Simulation summary

At the r2SCAN level, HoSH [P-6m2] shows a unit cell volume of 44.58 Å³ and a number of formula units Z of 1.

According to r2SCAN+rVV10, GaSb3O6(PO4)2 [R-3m] has a cell volume (hexagonal axes, Z = 3) of 748.8 Å³.

At the r2SCAN level, C2Y3 [P-3m1] shows a unit cell volume (Z = 1) of 106.4 Å³ and a volume per atom of 21.28 Å³.

According to HSE06, Cd3ZnSeTe3 [P3m1] has a cell volume V of 256.9 Å³ and a number of formula units Z of 1.

At the PBEsol level, ScZn6Zr2 [P6/mmm] shows a cell volume of 149.7 Å³, a number of formula units Z of 1 and a volume per atom of 16.63 Å³.

At the PET-MAD-S 1.6 (machine-learned potential) level, La3Li2Sn2 [Immm] shows a cell volume of 405.0 Å³ and a number of atoms in the cell of 14.

According to r2SCAN+rVV10, C16H48Si8 [P-1] has a volume of the unit cell of 705.6 Å³, a number of atoms in the cell of 72 and a volume per atom of 9.800 Å³.

At the r2SCAN level, Bi6NiRh [C2/m] shows a conventional cell volume (Z = 4) of 898.2 Å³.

According to PET-OMat-S (machine-learned potential), CsNa2Bi [R-3m] has a unit-cell volume (hexagonal axes) of 515.9 Å³, a number of atoms in the cell of 12 and a volume per atom of 42.99 Å³.

According to r2SCAN, GeIrTe [P2_1] has a unit cell volume (12 atoms) of 243.4 Å³.

At the HSEsol level, CuMoNiTi3 [I4/mmm] shows a conventional cell volume (24 atoms) of 338.9 Å³ and a volume per atom of 14.12 Å³.

At the PET-OMat-S (machine-learned potential) level, GePbSeTe [P4/mmm] shows a unit-cell volume (Z = 1) of 118.7 Å³.

According to r2SCAN+rVV10, CuPt2 [C2/m] has a unit cell volume of 168.4 Å³ and a number of formula units Z of 4.

At the HSEsol level, Fe2Nb2PdTi [I4mm] shows a unit cell volume of 333.5 Å³ and a number of formula units Z of 4.

At the r2SCAN level, AlBiGeO5 [C2/c] shows a volume of the conventional unit cell (32 atoms) of 377.0 Å³ and a volume per atom of 11.78 Å³.

According to rVV10, TiSSe [P21/m] has a cell volume V of 126.8 Å³ and a number of formula units Z of 2.

At the PBEsol level, NaORb [P4/nmm] shows a unit cell volume (6 atoms) of 106.5 Å³.

At the PBEsol level, t-HfO2 shows a unit-cell volume of 65.73 Å³ and a number of formula units Z of 2.

At the PBEsol level, CoCuNiPt [Pmmm] shows a volume of the conventional unit cell (4 atoms) of 47.77 Å³ and a volume per atom of 11.94 Å³.

According to CHGNet 0.3.0 (machine-learned potential), wurtzite ZnSe [P63mc] has a unit cell volume of 94.88 Å³ and a number of formula units Z of 2.

According to mBEEF, SrMgGa2 [Fm-3m] has a unit-cell volume (Z = 4) of 390.9 Å³.

At the r2SCAN level, W23ReN48 [C222] shows a volume of the unit cell (Z = 2) of 2987 Å³.

According to PBEsol, LuNi2Si2 [I4/mmm] has a unit cell volume (10 atoms) of 140.8 Å³.

At the r2SCAN level, EuGe2Mg2 [Fmmm] shows a unit cell volume of 444.9 Å³ and a number of atoms in the cell of 20.